DFT results

Be₂GeSiP₄ (space group I-4), Sb substituting for Ge (Sb_{Ge}), at the allowed chemical potentials that minimize its formation energy / r²SCAN with HSE06 band edges / defect formation energy with E_F halfway between the VBM and CBM: 1.14 eV
Be₂Ge₂As₃P (space group C2), O substituting for As (O_{As}), growth environment most conducive to this defect, lattice site 4c (0.25, 0.24, 0.22) / r²SCAN with HSE06 band edges / defect formation energy with E_F halfway between the VBM and CBM: 3.73 eV
CuAu-ordered Ga2SbAs (space group P-4m2), C on Sb's site, in the growth that favours it most / r²SCAN+rVV10 with HSE06 band edges / defect formation energy with E_F halfway between the VBM and CBM: 1.59 eV
HfScCuS₄ (space group Imma), S vacancy (V_{S}), 8i, frac. coords. 0.24 0.25 0.01, growth conditions minimizing the defect's E_form / r²SCAN with HSE06 band edges (remark: further charges may be stable) / defect formation energy with E_F halfway between the VBM and CBM: 1.29 eV
cubic lutetium oxide, H interstitial (Hᵢ), at the allowed chemical potentials that minimize its formation energy / r²SCAN with HSE06 band edges / defect formation energy with E_F halfway between the VBM and CBM: 1.01 eV
ScOCl (space group Pmmn), Se on Cl's site, in the growth that favours it most / r²SCAN+rVV10 with HSE06 band edges (remark: further charges may be stable) / defect formation energy with E_F halfway between the VBM and CBM: 1.38 eV
cesium tetrathioarsenate (space group Pnma), N substituting for S (N_{S}), growth environment most conducive to this defect, lattice site 4c (0.21, 0.25, 0.75) / r²SCAN+rVV10 with HSE06 band edges / defect formation energy with E_F halfway between the VBM and CBM: 3.06 eV
InZnAsTe (space group R3m), Te vacancy (V_{Te}), at the allowed chemical potentials that minimize its formation energy / r²SCAN+rVV10 with HSE06 band edges (remark: further charges may be stable) / defect formation energy with E_F halfway between the VBM and CBM: 1.91 eV
Zn₄P₆S₁₈ (space group C2/m), F substituting for S (F_{S}), Wyckoff site 8j, x = 0.08, y = 0.35, z = 0.34, optimal growth conditions for forming the defect / r²SCAN+rVV10 with HSE06 band edges / defect formation energy with E_F halfway between the VBM and CBM: 1.37 eV
BeCdS₂ (space group Pna2₁), F substituting for S (F_{S}), Wyckoff position 4a at (0.05, 0.6, 0.66), chemical potentials most favourable to the defect / r²SCAN with HSE06 band edges (remark: further charges may be stable) / defect formation energy with E_F halfway between the VBM and CBM: 1.55 eV
orthorhombic Ru₂Ge₃, H interstitial (Hᵢ), at the allowed chemical potentials that minimize its formation energy / r²SCAN with HSE06 band edges / defect formation energy with E_F halfway between the VBM and CBM: 1.43 eV
Cu₁₀Te₄S₁₃ (space group Cm), P substituting for S (P_{S}), Wyckoff position 2a at (0.74, 0, 0.77), chemical potentials most favourable to the defect / r²SCAN with HSE06 band edges (remark: further charges may be stable) / defect formation energy with E_F halfway between the VBM and CBM: 2.30 eV
orthorhombic barium orthosilicate, interstitial O (Oᵢ), at the allowed chemical potentials that minimize its formation energy / r²SCAN with HSE06 band edges (remark: further charges may be stable) / defect formation energy with E_F halfway between the VBM and CBM: 1.78 eV
Hg₂MgSe₃ (space group Imm2), Al substituting for Mg (Al_{Mg}), at the allowed chemical potentials that minimize its formation energy / r²SCAN+rVV10 with HSE06 band edges / defect formation energy with E_F halfway between the VBM and CBM: -0.49 eV
MgGeN2 (space group Cm), Co on Mg's site, site 2a at 0 0 0, in equilibrium with the phases into which the crystal would decompose / r²SCAN with HSE06 band edges (remark: further charges may be stable) / defect formation energy with E_F halfway between the VBM and CBM: 1.62 eV
TlAgTe (space group Pnma), Tl vacancy, in the growth that favours it most / r²SCAN+rVV10 with HSE06 band edges / defect formation energy with E_F halfway between the VBM and CBM: 0.16 eV